DFT results

According to DFT (PBEsol), AuCuPd<sub>4</sub>Sn<sub>4</sub> (Pm, #6) has a cell volume V (10 atoms) of 185.8 Å³.

At the r²SCAN+SOC level, Cd<sub>3</sub>SnTe<sub>4</sub> (I-42m, #121) shows a volume of the unit cell of 606.8 Å³ and a number of atoms in the cell of 16.

According to r2SCAN meta-GGA, P<sub>3</sub>Se<sub>10</sub>Tb<sub>12</sub> (R-3m, #166) has a unit cell volume (hexagonal axes, Z = 3) of 1868 Å³.

According to DFT (PBEsol), AuBaSnZn<sub>2</sub> (I4mm, #107) has a volume of the conventional unit cell of 233.4 Å³, a number of formula units Z of 2 and a volume per atom of 23.34 Å³.

According to DFT (PBEsol), Ge<sub>3</sub>Ir<sub>2</sub>Ti<sub>3</sub> (P-62m, #189) has a unit cell volume (Z = 1) of 124.0 Å³.

According to r2SCAN meta-GGA, AgCu<sub>4</sub>Er (F-43m, #216) has a volume of the conventional unit cell of 349.0 Å³ and a number of formula units Z of 4.

According to r²SCAN+U, GaMoO<sub>3</sub> (R-3, #148) has a cell volume V (hexagonal axes, Z = 6) of 324.6 Å³.

According to DFT (PBE), AlGa<sub>3</sub>N<sub>4</sub> (Cm, #8) has a unit cell volume of 183.6 Å³, a number of formula units Z of 2 and a volume per atom of 11.48 Å³.

According to r²SCAN+rVV10, BiBr<sub>6</sub>Dy (C2, #5) has a unit cell volume (Z = 2) of 555.8 Å³.

At the DFT-LDA level, fluorite-type PtSn<sub>2</sub> shows a cell volume (12 atoms) of 264.6 Å³.

At the r²SCAN+rVV10 level, CrGe3S8F48 (C2/m) shows a unit cell volume of 1663 Å³ and a number of formula units Z of 2.

According to r2SCAN meta-GGA, Al<sub>4</sub>Ni<sub>3</sub>Ru<sub>2</sub>Ta (P4mm, #99) has a cell volume (10 atoms) of 130.0 Å³ and a volume per atom of 13.00 Å³.